Au5Ge (space group C2, monoclinic) / DFT (r2SCAN) / interband ε2 (3 eV) 10 / interband ε2 (5 eV) 5.9
Cs2CaGeBr6 (space group Fm-3m) / hybrid DFT (HSE06) / calculated least direct gap 4.05 eV / calculated band gap with spin-orbit coupling 4.01 eV
CaTiIrO6 (space group P-31c, trigonal) / DFT (r2SCAN) / gap slope with pressure -6.1 meV/GPa / calculated gap slope with log volume 0.63 eV / calculated least direct gap slope with log volume 0.39 eV / log moment slope with log volume 0.08 / hydrostatic bulk modulus 103 GPa
C13H10Cl5NO (space group P-1, triclinic) / r2SCAN+rVV10 / quadrupole coupling size (N) 3.79 MHz / highest NQR line (N) 3.04 MHz
Ca2Au6Zn9 (space group P6/mmm, hexagonal) / DFT (r2SCAN) / states at Fermi level with spin-orbit coupling 0.38 per eV per atom
SrAuCuSi2 (space group I-4m2, tetragonal), uniaxial [001] strain of +1.6%, laterally clamped / PET-OMAD-S (machine-learned potential) / lowest optical phonon at the zone centre (negative if imaginary) 70.08 cm⁻¹
Fm-3m SrSe(100) on P2/c ScNbO4(010) / r2SCAN+rVV10 / work of separation 0.570 J/m² / shortest distance across 2.57 Å / interface dipole -0.157 eV
Al2BAs3 (space group I-4m2, tetragonal), Ga incorporated on the B sublattice, 1 of 5 replaced / hybrid DFT (HSE06) (remark: doubtful: it includes the strain energy of another functional's geometry) / substitution energy -2.19 eV